Computed values

Calculations on Cd3GeI8 [R-3m, #166] with rVV10 (remark: without LO-TO splitting) yield a highest zone-center phonon frequency of 143 cm-1.